PBE gives CdI2-type vanadium dichloride a volume of the conventional unit cell (3 atoms) of 74.43 Å³.
r2SCAN+rVV10 predicts that monoclinic RbK2Na3Br6 [C2/m] has a volume of the conventional unit cell of 739.9 Å³ and a number of atoms in the cell of 24.
PBEsol gives tetragonal YWO4 [I41/a] a volume of the conventional unit cell (Z = 4) of 291.9 Å³.
r²SCAN gives rhombohedral Y4Ru2NiGa [R-3m] a volume of the conventional unit cell (hexagonal axes, Z = 3) of 485.9 Å³.
MACE-MPA-0 (machine-learned potential) predicts that tetragonal Pt2CuZn [P4/mmm] has a volume of the conventional unit cell (Z = 1) of 56.96 Å³.
r2SCAN+SOC predicts that tetragonal niobium digermanide [I4/mmm] has a volume of the conventional unit cell of 97.56 Å³ and a number of atoms in the cell of 6.
r2SCAN+rVV10 gives rhombohedral LiGdTe2 [R-3m] a volume of the conventional unit cell (hexagonal axes) of 346.4 Å³ and a number of formula units Z of 3.
r²SCAN predicts that Ba4Ag3Ge20 [Pm-3n] has a volume of the conventional unit cell of 1287 Å³ and a number of atoms in the cell of 54.
r²SCAN gives Sc2GeSiO7 [Cm] a volume of the conventional unit cell of 263.3 Å³ and a number of formula units Z of 2.
r²SCAN predicts that orthorhombic Cu2Al [Cmcm] has a volume of the conventional unit cell of 148.3 Å³ and a number of atoms in the cell of 12.
r²SCAN gives CaRuInGe2 [P21/m] a volume of the conventional unit cell of 207.7 Å³ and a number of formula units Z of 2.
r²SCAN gives monoclinic Cd5MgS5Se [Cm] a volume of the conventional unit cell (Z = 2) of 612.4 Å³.